DFT results

Task: estimate the r2SCAN result for monoclinic Cl1 Mo1 O4 Pr1 (P2_1/c).
Answer: distance to the next valence band 0.02 eV

Task: estimate the r2SCAN result for monoclinic Hf2 Mo3 Si4 (P2_1/c).
Answer: volume 15 Å³/atom

Task: estimate the HSE06 result for CaPd4Ga6 (P-6m2).
Answer: density of states within about 0.4 eV of the Fermi level 0.297 states/eV per atom

Task: estimate the r²SCAN+rVV10 result for monoclinic C4H10ClF2N (P2_1/c).
Answer: energy above hull 156 meV/atom, cohesive energy 3.97 eV/atom and density 1.56 g/cm³